Computed values

When rhombohedral NiBr<sub>2</sub> (R-3m, no. 166) is calculated with r2SCAN+U+rVV10, the energy above the convex hull is 0.0 meV atom⁻¹ and the density is 5.11 g cm⁻³. Experimentally, NiBr2 (R-3m) has a density of 5.098 g/cm³ (trigonal).

When ramsdellite MnO<sub>2</sub> (Pnma, no. 62) is calculated with r2SCAN+U and HSE06, the wavenumber of the most intense infrared band is 498 cm⁻¹, the IR intensity of the most intense mode is 983 km/mol, the summed IR intensity ΣI_IR is 3565 km/mol and the highest longitudinal-optic (LO) polar mode frequency is 823 cm⁻¹.

When trigonal La<sub>2</sub>Au<sub>4</sub>SnBi (P-3m1, no. 164) is calculated with r2SCAN, the E<sub>f</sub> is -0.8 eV/atom.

When hexagonal Ba<sub>3</sub>MgTiWO<sub>9</sub> (P6<sub>3</sub>mc, no. 186) is calculated with r2SCAN, the ab-plane hole mass is 3.2 m0 and the effective hole mass along the crystallographic c axis is 3.6 m0.

We ran r2SCAN on monoclinic Lu<sub>2</sub>Te<sub>4</sub>O<sub>11</sub> (C2/c, no. 15) and found that its bulk modulus is 66 GPa.

We ran r2SCAN+rVV10 on I4/mmm TiAl3(101) on P212121 ZnO2H2(001) (remark: this method failed a lab check: work of separation) and found that its interfacial work of separation is 1.99 J m⁻².

We ran r2SCAN+U on orthorhombic U(PO<sub>4</sub>)F (Pnma, no. 62) and found that its energy above the convex hull is 0.0 meV atom⁻¹ and its density is 6.02 g cm⁻³.

We ran r2SCAN on tetragonal Co<sub>3</sub>Pt<sub>4</sub>Cu (P4/mmm, no. 123) and found that its C11 is 437 GPa, its C12 is 94.6 GPa, its C13 is 167 GPa, its C33 is 302 GPa, its C44 is 113 GPa and its C66 is 38.9 GPa.

We ran r2SCAN on rhombohedral Ba<sub>6</sub>RhPt (R-3, no. 148) and found that its C15 is -0.9 GPa.

When orthorhombic La<sub>2</sub>O<sub>2</sub>(O<sub>2</sub>) (Amm2, no. 38) is calculated with r2SCAN, the C11 is 187 GPa, the C12 is 63.3 GPa, the C13 is 77.2 GPa, the C22 is 218 GPa, the C23 is 66.2 GPa and the C33 is 131 GPa.

When orthorhombic Cs<sub>2</sub>PdICl<sub>3</sub> (Amm2, no. 38) is calculated with r2SCAN+rVV10, the energy above the convex hull is 28 meV atom⁻¹, the E<sub>coh</sub> per atom is 3.18 eV/atom, the density is 3.78 g cm⁻³ and the SOC-corrected formation energy is -1.545 eV/atom.

When tetragonal Ti<sub>4</sub>SiBi<sub>2</sub> (I4/mcm, no. 140) is calculated with r2SCAN, the n(Ti 3d) per atom summed over filled states is 3.0, the occupied Ti 3d band centre relative to E<sub>F</sub> is -1.46 eV, the n(Si 3p) per atom summed over filled states is 3.1, the occupied Si 3p band centre relative to E<sub>F</sub> is -3.74 eV, the n(Bi 6s) per atom summed over filled states is 1.7 and the occupied Bi 6s band centre relative to E<sub>F</sub> is -11.28 eV.

When cubic K<sub>3</sub>OAt (Pm-3m, no. 221) is calculated with r2SCAN+rVV10, the energy above the convex hull is 0.0 meV atom⁻¹, the density is 3.83 g cm⁻³ and the SOC-corrected formation energy is -1.314 eV/atom.

When the trigonal SiO<sub>2</sub>(10-10)/Ge<sub>2</sub>ON<sub>2</sub>(110) interface is calculated with r2SCAN+rVV10, the minimum interfacial distance is 1.74 angstrom.

When Zn vacancy in ZnPtF6 (R-3) is calculated with r2SCAN with HSE06 band edges (remark: further charges may be stable), the spectral width of the emission at T = 300 K (e⁻ capture, initial q = -1) is 0.59 eV.

We ran r2SCAN on monoclinic Zr<sub>2</sub>RhAu<sub>6</sub> (C2/m, no. 12) and found that its unscreened Drude ħω_p is 3.57 eV, its unscreened plasma energy (minimum over polarisation directions) is 3.13 eV, its lowest volume plasmon energy E<sub>p</sub> is 11.44 eV, its solar energy absorption of an opaque layer is 45 %, its luminous transmittance of a 10 nm thick film is 21 % and its width of the photon-energy range with hyperbolic dispersion is 0.00 eV.